Cu2WS4 (P-42m) (at 300 K) was studied in r2SCAN+rVV10, where its third-order anharmonic force in classically sampled thermal configurations as a percent of the harmonic force equals 17, its percentage share of four-phonon interactions in the scattering of heat-conducting phonons equals 10 and its Wigner coherence term as a percentage of total κL equals 2.
O10 Sc2 Se3 (P21/c) (300 K) was studied in DFT (r2SCAN), where its third-order anharmonic force in classically sampled thermal configurations as a percent of the harmonic force equals 15.
Se4 V1 (C2/c) (600 K) was studied in r2SCAN+rVV10, where its third-order anharmonic force in classically sampled thermal configurations as a percent of the harmonic force equals 27, its percentage share of four-phonon interactions in the scattering of heat-conducting phonons equals 15 and its Wigner coherence term as a percentage of total κL equals 11.
Within DFT (r2SCAN), Mg3 O6 Se1 (R-3) (600 K) is found to have a third-order anharmonic force in classically sampled thermal configurations as a percent of the harmonic force of 16, a percentage share of four-phonon interactions in the scattering of heat-conducting phonons of 8 and a Wigner coherence term as a percentage of total κL of 15.
Within r2SCAN+rVV10, As1 Ga1 Ge1 S1 (P3m1) (600 K) is found to have a third-order anharmonic force in classically sampled thermal configurations as a percent of the harmonic force of 23, a percentage share of four-phonon interactions in the scattering of heat-conducting phonons of 15 and a Wigner coherence term as a percentage of total κL of 1.
Ba1 O7 P2 Zn1 (P-1) (300 K) was studied in DFT (r2SCAN), where its third-order anharmonic force in classically sampled thermal configurations as a percent of the harmonic force equals 13, its percentage share of four-phonon interactions in the scattering of heat-conducting phonons equals 15 and its Wigner coherence term as a percentage of total κL equals 16.
B2 C2 Sr1 (I4/mcm) (300 K) was studied in DFT (r2SCAN), where its third-order anharmonic force in classically sampled thermal configurations as a percent of the harmonic force equals 12, its percentage share of four-phonon interactions in the scattering of heat-conducting phonons equals 4 and its Wigner coherence term as a percentage of total κL equals 1.
Within r2SCAN+rVV10, Ag1 I1 Se3 (Pmna) (300 K) is found to have a third-order anharmonic force in classically sampled thermal configurations as a percent of the harmonic force of 22, a percentage share of four-phonon interactions in the scattering of heat-conducting phonons of 18 and a Wigner coherence term as a percentage of total κL of 23.
Within DFT (r2SCAN), chalcopyrite ZnGeAs2 (I-42d) (at 300 K) is found to have a third-order anharmonic force in classically sampled thermal configurations as a percent of the harmonic force of 17, a percentage share of four-phonon interactions in the scattering of heat-conducting phonons of 9 and a Wigner coherence term as a percentage of total κL of 1.
Within DFT (r2SCAN), Ti1 W3 (Fm-3m) (300 K) is found to have a third-order anharmonic force in classically sampled thermal configurations as a percent of the harmonic force of 8, a percentage share of four-phonon interactions in the scattering of heat-conducting phonons of 4 and a Wigner coherence term as a percentage of total κL of 0.00.
Rh1 S8 Sb3 (R-3m) (600 K) was studied in r2SCAN+rVV10, where its third-order anharmonic force in classically sampled thermal configurations as a percent of the harmonic force equals 24, its percentage share of four-phonon interactions in the scattering of heat-conducting phonons equals 8 and its Wigner coherence term as a percentage of total κL equals 9.
Within DFT (r2SCAN), Al2 C1 O1 (I-42d) (300 K) is found to have a third-order anharmonic force in classically sampled thermal configurations as a percent of the harmonic force of 13, a percentage share of four-phonon interactions in the scattering of heat-conducting phonons of 6 and a Wigner coherence term as a percentage of total κL of 2.